According to N12, Li7Ni3 (space group C2/m, No. 12) has a near-Fermi-level density of states (DOS, window half-width ≈ 0.2 eV) of 0.513 states/eV per atom.

At the DFT (r2SCAN) level, Gd3FeGaS7 (space group P63) shows a net magnetization of 0.32 T.